Computed values

* Ca4SiN4 (space group P21/c), O on N's site, site 4e at 0.09 0.75 0.51, in the growth that favours it most: r2SCAN with HSE06 band edges (remark: further charges may be stable) formation energy at the VBM for charge state +1 -1.20 eV
* MgZrAgIn (space group Pmmm): DFT-r2SCAN distance between the nearest magnesium and silver atoms 2.98 angstrom, distance between the nearest zirconium and indium atoms 2.98 angstrom
* MgMn₂(PO₄)₂ (space group C2): DFT-HSE06 maximum magnitude of the atomic-sphere moment μ(Mn) 4.28 Bohr magnetons
* pyrite-type CdSe2 (space group Pa-3): r2SCAN+rVV10 (remark: without LO-TO splitting) highest optical phonon frequency at Γ 272 1/cm
* Ta₆MnAl₆ (space group R3̄m), (202̄5)-oriented surface: DFT-r2SCAN γ_surf 2.19 J m⁻²
* Hf₃Ta₅V₄ (space group I4mm): DFT-HSE06 average volume per atom 17.7 Å³ per atom
* CuAu-I GaAlAs₂: DFT-r2SCAN isotropic average of the static dielectric tensor 11.7, average polar optical phonon energy ħω_po 40 meV, average phonon energy 26 meV
* Li3In2(PO4)3 (space group R-3): DFT-r2SCAN shear elastic modulus 46.6 GPa, E-modulus 120 GPa, Poisson ratio (ν) 0.29, density ρ 3.63 g/cm³, bulk modulus under hydrostatic loading 94.0 GPa, universal anisotropy index (5G_V/GR + KV/KR − 6) 0.26; vs observed: density 3.72 g/cm³ (hexagonal low-temperature modification, single crystal, calculated from lattice parameters)
* La₄O₄TeSe (space group P3̄m1): DFT-r2SCAN E_f -3.29 eV atom⁻¹
* YZrBi (space group P4/nmm), (1 0 0)-oriented surface, 6.5 Å film: DFT-r2SCAN γ_surf 1.26 J m⁻²
* Ba₃Cu₄Zn₂ (space group C2/m): DFT-r2SCAN E_f -0.08 eV atom⁻¹
* GaP, substitutional N impurity at the P site, in the growth that favours it most: r2SCAN with HSE06 band edges (remark: further charges may be stable) defect formation energy with EF halfway between the VBM and CBM 1.33 eV
* CuCdO₂ (space group I4/mcm): r2SCAN+U density ρ 7.26 g/cm³, energy above the lowest-energy combination of other phases 93 meV atom⁻¹
* Mg₂SiB₂ (space group P6̄m2): DFT-r2SCAN E_f -0.04 eV atom⁻¹
* Y3Sc4Se8 (space group C2/m): DFT-r2SCAN average partial charge on yttrium by Bader partitioning 1.78 e, average partial charge on scandium by Bader partitioning 1.64 e, average partial charge on selenium by Bader partitioning -1.49 e
* V₃W₂Cr (space group Cmmm): DFT-r2SCAN magnetic moment 0.00 μ_B/atom